Calculated properties

crystal, symmetry, method, mean free-carrier plasma frequency ωpl [eV]
trigonal intermetallic HgBi2, "P-3m1, #164", "r2SCAN, from the Fermi surface", 3.71